Calculated properties

## CoPdSi4 (P4/mmm)
r²SCAN results
near-Fermi-level density of states (DOS, window half-width ≈ 0.2 eV): 0.205 states/eV per atom

## Au2La3Si4Zn2 (Immm, No. 71)
r²SCAN results
Fermi-level density of states: 0.40 per eV per atom